Simulation summary

PBE+U gives Co2SnO5 in C2/c a lattice constant a of 10.12 Å, a lattice constant b of 5.273 Å, a lattice constant c of 7.256 Å and a β of the conventional cell of 111.8 °.

GGA-PBEsol gives zinc-blende ZnSe a lattice constant a of 5.630 Å, a density of 5.374 g/cm³, a mean distance to the nearest neighbour of 2.438 Å, a shortest distance from Zn to its first shell of neighbours of 2.438 Å and a longest distance from Zn to its first shell of neighbours of 2.438 Å. Measurements on ZnSe (F-43m) find a = 5.667 Å (zinc blende, 300 K) and a density of 5.27 g/cm³ (Irtran 4).